Computed values

PET-OMat-S+D3(BJ) (machine-learned potential) gives Rb2KNb3O9 (P3m1) a unit cell volume (Z = 1) of 206.2 Å³.